Computed values

Crystal	Space group	Functional	Remark	Magnetic moment [μB per formula unit]
Mg5HfPt6	Cmmm	DFT-r2SCAN	-	0.00
Mo1 Nb1 Si2 Y2	P-4m2	OFR2	-	0.02
As1 La1 N1 Ni1	P4/nmm	DFT-r2SCAN	-	0.00
Ba1 O6 Ra2 W1	Fm-3m	DFT-r2SCAN	-	0.00
As1 Br1 O1	P2_1/c	r2SCAN+D4	-	0.00
Fe2 Ir2 Pt3 Rh2	Cm	DFT-r2SCAN	not the ground state	8.69
Ce2 Sb3 Y3	P4/mmm	DFT-PBE	-	0.00
Bi1 O3 Sm3	P4_2/mnm	DFT-r2SCAN	4f moments left out	0.00
BaCoPtAs2	I-4m2	DFT (LDA)	not the ground state	1.16
Heusler Pd2MnIn	-	DFT-r2SCAN	the magnetic order is undecided	4.4
O4 Sn1 W1	Ama2	r2SCANh	-	0.00
RuCoGeSi	P21	DFT-PBEsol	another spin order may be lower	0.86